First-principles data

When AuMnF3 (space group P1) is calculated with r2SCAN+U, the cell volume is 1028 Å³, the number of atoms in the cell is 75 and the volume per atom is 13.71 Å³.
When Y4Hf5N10 (space group R-3m) is calculated with DFT (PBEsol), the conventional cell volume (hexagonal axes, 57 atoms) is 757.5 Å³.
We ran rev-vdW-DF2 on Li3N (space group P6/mmm) and found that its volume of the unit cell (4 atoms) is 43.88 Å³ and its volume per atom is 10.97 Å³.
When BiZn3Ca3Sb2H3 (space group R3) is calculated with r2SCAN+SOC, the unit cell volume (hexagonal axes) is 718.7 Å³, the number of formula units Z is 3 and the volume per atom is 19.96 Å³.